{"formula": "rhombohedral CsPt2Se3", "sg": "No. 166", "xc": "HSE", "lattice thermal conductivity κa at 300 K (Boltzmann transport, HSE06 hybrid functional) [W/m·K]": 2.75, "HSE06-BTE κl ∥ b at 300 K [W/m·K]": 2.75, "lattice thermal conductivity along the c axis at 300 K (BTE, HSE06) [W/m·K]": 0.32, "phonon mean-free-path at a normalised accumulated thermal conductivity of 0.5 at 300 K (Peierls–Boltzmann equation, HSE06) [nm]": 13.4, "mean lattice contribution to the thermal conductivity at 300 K with all elements monoisotopic (Boltzmann equation, HSE06) [W/m·K]": 2.03, "relative contribution of four-phonon processes to the scattering of heat-carrying modes at 300 K, from the Boltzmann transport equation with HSE06 [%]": 13.5}
{"formula": "trigonal MgBe2P2", "sg": "No. 164", "xc": "HSE", "lattice thermal conductivity κa at 300 K (Boltzmann transport, HSE06 hybrid functional) [W/m·K]": 15.56, "HSE06-BTE κl ∥ b at 300 K [W/m·K]": 15.56, "lattice thermal conductivity along the c axis at 300 K (BTE, HSE06) [W/m·K]": 10.95, "phonon mean-free-path at a normalised accumulated thermal conductivity of 0.5 at 300 K (Peierls–Boltzmann equation, HSE06) [nm]": 17.8, "mean lattice contribution to the thermal conductivity at 300 K with all elements monoisotopic (Boltzmann equation, HSE06) [W/m·K]": 14.43, "relative contribution of four-phonon processes to the scattering of heat-carrying modes at 300 K, from the Boltzmann transport equation with HSE06 [%]": 11.5}
{"formula": "CaSiTeO6", "sg": "P312", "xc": "HSE", "lattice thermal conductivity κa at 300 K (Boltzmann transport, HSE06 hybrid functional) [W/m·K]": 17.76, "HSE06-BTE κl ∥ b at 300 K [W/m·K]": 17.76, "lattice thermal conductivity along the c axis at 300 K (BTE, HSE06) [W/m·K]": 5.96, "phonon mean-free-path at a normalised accumulated thermal conductivity of 0.5 at 300 K (Peierls–Boltzmann equation, HSE06) [nm]": 46.3, "mean lattice contribution to the thermal conductivity at 300 K with all elements monoisotopic (Boltzmann equation, HSE06) [W/m·K]": 14.17, "relative contribution of four-phonon processes to the scattering of heat-carrying modes at 300 K, from the Boltzmann transport equation with HSE06 [%]": 3.7}
{"formula": "CaV2O5", "sg": "Pmmn", "xc": "HSE", "remark": "without scattering by spins", "lattice thermal conductivity κa at 300 K (Boltzmann transport, HSE06 hybrid functional) [W/m·K]": 7.01, "HSE06-BTE κl ∥ b at 300 K [W/m·K]": 5.86, "lattice thermal conductivity along the c axis at 300 K (BTE, HSE06) [W/m·K]": 3.61, "mean lattice contribution to the thermal conductivity at 300 K with all elements monoisotopic (Boltzmann equation, HSE06) [W/m·K]": 5.52, "κph at 300 K along the most thermally conductive direction, from the BTE at the HSE06 level [W/m·K]": 7.01}
{"formula": "trigonal Mg2ZnAs2", "sg": "No. 156", "xc": "HSE", "lattice thermal conductivity κa at 300 K (Boltzmann transport, HSE06 hybrid functional) [W/m·K]": 1.99, "HSE06-BTE κl ∥ b at 300 K [W/m·K]": 1.99, "lattice thermal conductivity along the c axis at 300 K (BTE, HSE06) [W/m·K]": 1.21, "phonon mean-free-path at a normalised accumulated thermal conductivity of 0.5 at 300 K (Peierls–Boltzmann equation, HSE06) [nm]": 7.7, "mean lattice contribution to the thermal conductivity at 300 K with all elements monoisotopic (Boltzmann equation, HSE06) [W/m·K]": 1.75, "relative contribution of four-phonon processes to the scattering of heat-carrying modes at 300 K, from the Boltzmann transport equation with HSE06 [%]": 11.9}